Simulation summary

Q: What does r2SCAN give for Gd5Y11O24 (P1)?
A: The B/G is 2.31, the compressional wave velocity is 6.27 km s⁻¹, the transverse elastic wave velocity vt is 3.29 km s⁻¹, the average sound speed v_avg is 3.68 km s⁻¹, the Debye temperature TD is 442 K and the theoretical minimum κL is 1.2 W/m·K.

Task: estimate the r2SCAN+D3(BJ) result for W2ReSSe5 (Cm) ((001) biaxial strain, ε = -3%).
Answer: volume per atom 19.2 Å³ per atom

Task: estimate the r2SCAN result for RbZn2Sb2 (I4/mmm).
Answer: net spin moment 0.00 μB/atom

Task: estimate the r2SCAN+rVV10 shifted to the HSE06 gap result for La2MgS4 (Pnma).
Answer: zero-frequency electronic refractive index 2.22, high-frequency dielectric constant 4.91, 589 nm refractive index 2.32, birefringence Δn at long wavelengths 0.046, Δn at 589 nm 0.059 and Abbe number 16

Q: What does r2SCAN give for ordered IrIn0.5Ga0.5 (P4/mmm)?
A: The interband ε2 at 3 eV is 11 and the interband ε2 at 5 eV is 7.8.

Task: estimate the r2SCAN with spin–orbit coupling result for conduction electrons in RbTmS2 (R-3m).
Answer: largest ratio of power factor to scattering time at 300 K 12 ×10¹⁰ W/(m K² s), largest ratio of power factor to scattering time at 600 K 33 ×10¹⁰ W/(m K² s) and largest ratio of power factor to scattering time at 900 K 60 ×10¹⁰ W/(m K² s)

Task: estimate the r2SCAN result for Mg3Au2Ga3 (Cmcm).
Answer: reflection dip wavelength λ_dip 530 nm and R_min at the reflectivity dip 61 %

Task: estimate the r2SCAN+DMFT at 600 K with a fixed double counting result for B2 CoAl (Pm-3m) (double counting: fixed, bands: r2scan, kelvin: 600).
Answer: magnetic-ion contribution to the states at the poorer edge of the DMFT gap (0 if there is no gap or a wide band sets it) 0.00 %

Task: estimate the r2SCAN result for the (010) surface of Li2Ta3N5 (C2/m).
Answer: surface formation energy 1.22 J m-2

Task: estimate the HSE06 result for Na4Ni7(PO4)6 (Cm).
Answer: maximum absolute site-projected moment within Ni spheres 1.74 Bohr magnetons

Q: What does r2SCAN give for FrRb2F3 (Immm)?
A: The electron effective mass me* along the a direction is 0.40 m_e, the electron m* (∥ b) is 0.43 m_e and the me* along c is 0.45 m_e.

Q: What does rVV10 give for HfZrSe3Te (P3m1) ((0001) in-plane biaxial strain of +2%, no out-of-plane cell relaxation) (remark: without LO-TO splitting)?
A: The ω_max(Γ) is 225 cm-1.